First-principles data

| compound | space group | case | functional | remark | result |
|---|---|---|---|---|---|
| Ba₄PtTi₂O₁₀ | Cmce | valence-band holes | r2SCAN + spin-orbit coupling | The holes are so heavy that they may hop rather than move in bands, which the calculation assumes | Seebeck coefficient at 600 K (doping 1e+18 per cm³) 756 μV/K; Seebeck coefficient at 600 K (doping 1e+19 per cm³) 558 μV/K; Seebeck coefficient at 600 K (doping 1e+20 per cm³) 358 μV/K; Seebeck coefficient at 600 K (doping 1e+21 per cm³) 153 μV/K |
| AlPt | P4/mmm | - | PBEsol | - | density of states within about 0.4 eV of the Fermi level 0.343 states/eV per atom; highest zone-centre vibration of the computed cell 292.3 cm⁻¹ |
| barium triselenide | P-42₁m | +2.4% [100] uniaxial strain | PBEsol | without LO-TO splitting | top optical phonon 242 cm⁻¹ |
| Ag8InGa2 | C2/m | - | r2SCAN | - | unscreened plasma energy of free electrons 7.04 eV; least unscreened plasma energy over polarisations 6.75 eV; lowest plasmon 8.90 eV; plasmonic quality −ε1/ε2 at 633 nm 1.3; sunlight absorbed by an opaque piece 20 %; daylight through a 10 nm film 28 % |